Calculated properties

compound	symmetry	theory	remark	result
C1 N3 U5	P3m1	r2SCAN	-	largest local moment 1.59 μB; magnetization 0.16 T; abs(P(E_F)) 21 %; energy advantage of parallel spin alignment over the best alternative arrangement -10 meV per magnetic atom
CuMnF4	I41md	r2SCAN+U	-	largest local moment 4.24 μB; magnetization 0.62 T
Mn1 O4 U1	Cmmm	PBE+U	-	largest local moment 4.21 μB; magnetization 0.71 T; energy advantage of parallel spin alignment over the best alternative arrangement 1 meV per magnetic atom
Mn1 Ni1 S2	P-3m1	r2SCAN	-	largest local moment 4.16 μB; magnetization 0.57 T; energy advantage of parallel spin alignment over the best alternative arrangement 115 meV per magnetic atom
Fe1 Ni1 P1	P4/nmm	r2SCAN	-	largest local moment 2.47 μB; magnetization 0.00 T; abs(P(E_F)) 0.0 %; energy advantage of parallel spin alignment over the best alternative arrangement -146 meV per magnetic atom
Ir2 Np1 Si2	I4/mmm	PBE	-	largest local moment 3.53 μB; magnetization 0.00 T; abs(P(E_F)) 0.0 %; energy advantage of parallel spin alignment over the best alternative arrangement -18 meV per magnetic atom
Cu1 Li2 Ni2 O5	Cm	r2SCAN	-	largest local moment 1.44 μB; magnetization 0.00 T
Fe1 Ge1 Sb2	I-42d	r2SCAN	-	largest local moment 3.09 μB; magnetization 0.00 T; abs(P(E_F)) 0.0 %; energy advantage of parallel spin alignment over the best alternative arrangement -158.4 meV per magnetic atom
Co2 K2 O5	C2/c	r2SCAN+U	-	largest local moment 2.76 μB; magnetization 0.00 T; energy advantage of parallel spin alignment over the best alternative arrangement -456 meV per magnetic atom
Ir4 Mn5 Pd1	P4/mmm	PBE	-	largest local moment 3.31 μB; magnetization 0.00 T; abs(P(E_F)) 0.0 %; energy advantage of parallel spin alignment over the best alternative arrangement -395 meV per magnetic atom
Co2 Li1 O3	Immm	r2SCAN	-	largest local moment 2.71 μB; magnetization 0.00 T; abs(P(E_F)) 0.0 %; energy advantage of parallel spin alignment over the best alternative arrangement -137 meV per magnetic atom
KMoF4	C2/c	r2SCAN	-	largest local moment 1.65 μB; magnetization 0.00 T; energy advantage of parallel spin alignment over the best alternative arrangement -9 meV per magnetic atom
Li2NiAlO4	C2/c	r2SCAN+U	-	largest local moment 0.99 μB; magnetization 0.00 T; energy advantage of parallel spin alignment over the best alternative arrangement -5 meV per magnetic atom
Cl5 N1 Rb2 W1	I4/mmm	r2SCAN+rVV10	-	largest local moment 0.43 μB; magnetization 0.00 T; energy advantage of parallel spin alignment over the best alternative arrangement -31 meV per magnetic atom
UON	R-3m	PBEsol	-	largest local moment 0.93 μB; magnetization 0.32 T; abs(P(E_F)) 94 %; energy advantage of parallel spin alignment over the best alternative arrangement 23 meV per magnetic atom
GdCrReB6	Imm2	r2SCAN	-	largest local moment 6.96 μB; magnetization 0.89 T; abs(P(E_F)) 16 %; energy advantage of parallel spin alignment over the best alternative arrangement -2 meV per magnetic atom
RbMnCrSe2	I-4m2	HSE06	-	largest local moment 4.26 μB; magnetization 0.00 T
Co6 Li13 O20 Ru1	P1	r2SCAN+U	the magnetic order is undecided	largest local moment 1.40 μB
Bi1 Fe1 O6 Sr2	P2₁/c	r2SCAN	-	largest local moment 3.77 μB; magnetization 0.00 T; energy advantage of parallel spin alignment over the best alternative arrangement -133 meV per magnetic atom
Ag2 Fe1 I1 O6	P2₁/c	r2SCAN	-	largest local moment 3.86 μB; magnetization 0.00 T; energy advantage of parallel spin alignment over the best alternative arrangement -48 meV per magnetic atom
Cu1 F6 Fe1	P2₁/c	r2SCAN+U	-	largest local moment 4.05 μB; magnetization 0.00 T; energy advantage of parallel spin alignment over the best alternative arrangement -104 meV per magnetic atom
Ca3 H1 Mn1 N3	P6₃/m	r2SCAN	-	largest local moment 0.75 μB; magnetization 0.00 T; energy advantage of parallel spin alignment over the best alternative arrangement -6 meV per magnetic atom
SrCm2HfO6	P21/c	r2SCAN	-	largest local moment 6.32 μB; magnetization 0.00 T; energy advantage of parallel spin alignment over the best alternative arrangement -8 meV per magnetic atom
Cs2CuO3	C2/m	r2SCAN	-	largest local moment 0.31 μB; magnetization 0.00 T; energy advantage of parallel spin alignment over the best alternative arrangement -3 meV per magnetic atom